Calculated properties

r2SCAN meta-GGA gives Pb2Sn4S3Se3 [P2/m] a unit cell volume of 319.3 Å³ and a number of formula units Z of 1.